Calculated properties

formula & space group & method & result \\
\hline
InWO4 & Cmmm & r2SCAN+U & closest W–O contact distance 1.90 Å; closest In–O contact distance 2.15 Å \\
LiAg2NpCl8 & P2/m & r2SCAN+rVV10 & closest Ag–Cl contact distance 2.50 Å; closest Li–Cl contact distance 2.53 Å; closest Np–Cl contact distance 2.58 Å \\
BAsSe$_4$ & I$\bar{4}$ & r2SCAN+rVV10 & closest B–Se contact distance 2.05 Å; closest As–Se contact distance 2.37 Å \\
RbCdSb (rubidium cadmium antimonide) & P4/nmm & r2SCAN+rVV10 & closest Cd–Sb contact distance 2.97 Å; closest Rb–Sb contact distance 3.66 Å \\
C16H20F12O4 & P-1 & r2SCAN+rVV10 & closest C–H contact distance 1.09 Å; closest C–F contact distance 1.34 Å; closest C–O contact distance 1.38 Å \\
intermetallic CaY$_2$ScBi$_4$ & P2/m & r2SCAN+rVV10 & closest Sc–Bi contact distance 3.06 Å; closest Y–Bi contact distance 3.10 Å; closest Ca–Bi contact distance 3.14 Å \\
LaNiSi$_3$ (lanthanum nickel silicide) & I4mm & r²SCAN & closest Ni–Si contact distance 2.33 Å; closest La–Si contact distance 3.12 Å \\
Rb$_5$Ti$_2$F$_{12}$ (rubidium titanium fluoride) & P1 & r2SCAN+U & closest Ti–F contact distance 1.86 Å; closest Rb–F contact distance 2.67 Å \\
MgAu2Zn6 & C2/m & r²SCAN & nearest-neighbour Zn–Zn distance 2.56 Å; closest Au–Zn contact distance 2.62 Å; closest Mg–Zn contact distance 2.85 Å \\
Sc5MgAl3 & P63/mcm & r²SCAN & closest Sc–Al contact distance 2.83 Å; nearest-neighbour Mg–Mg distance 3.03 Å; nearest-neighbour Sc–Sc distance 3.03 Å \\
C$_{16}$H$_{28}$N$_2$O$_{10}$PtS$_4$ & P$\bar{1}$ & r2SCAN+rVV10 & closest H–O contact distance 0.97 Å; closest N–H contact distance 1.04 Å; closest H–C contact distance 1.09 Å; closest C–O contact distance 1.22 Å; closest C–S contact distance 1.71 Å; closest Pt–S contact distance 2.29 Å \\
ScO (scandium(II) oxide) & P6$_3$/mmc & r²SCAN & closest Sc–O contact distance 2.23 Å \\
La4CoSn2 & P21/m & r²SCAN & closest La–Co contact distance 2.46 Å; closest Co–Sn contact distance 2.56 Å; closest La–Sn contact distance 3.38 Å \\
CaLaCu2 & P21/m & r²SCAN & nearest-neighbour Cu–Cu distance 2.53 Å; closest La–Cu contact distance 2.94 Å; closest Ca–Cu contact distance 3.05 Å \\
Mg$_6$ZnVO$_8$ (magnesium zinc vanadium oxide) & P4/mmm & r2SCAN+U & closest Mg–O contact distance 2.07 Å; closest V–O contact distance 2.12 Å; closest Zn–O contact distance 2.12 Å \\
intermetallic Ag$_5$Ga$_3$ & Immm & r²SCAN & closest Ag–Ga contact distance 2.69 Å \\
SrMnAsF & P4/nmm & r²SCAN & closest Sr–F contact distance 2.48 Å; closest Mn–As contact distance 2.55 Å \\
Li6Eu2P5 & I4/mmm & r²SCAN & nearest-neighbour P–P distance 2.22 Å; closest Li–P contact distance 2.44 Å; closest Eu–P contact distance 3.06 Å \\
InGeAsS & P3m1 & r2SCAN+rVV10 & closest Ge–As contact distance 2.47 Å; closest In–S contact distance 2.51 Å \\
intermetallic Ba$_2$La$_3$Sn$_4$ & P2$_1$/c & r²SCAN & nearest-neighbour Sn–Sn distance 3.01 Å; closest La–Sn contact distance 3.29 Å; closest Ba–Sn contact distance 3.62 Å \\
intermetallic VMoCoPt & Pmmm & r²SCAN & closest Co–Pt contact distance 2.65 Å; closest V–Mo contact distance 2.65 Å \\
RaMnH9 & P63/mmc & r²SCAN & closest Mn–H contact distance 1.51 Å; closest Ra–H contact distance 2.81 Å \\
intermetallic BaMg$_2$PtAu & I4mm & r²SCAN & closest Mg–Pt contact distance 2.69 Å; closest Mg–Au contact distance 2.80 Å; closest Ba–Pt contact distance 3.43 Å \\
Ni$_{12}$Ga$_3$As (nickel gallium arsenide) & P4/mmm & r²SCAN & closest Ni–Ga contact distance 2.49 Å; closest Ni–As contact distance 2.50 Å; nearest-neighbour Ni–Ni distance 2.50 Å \\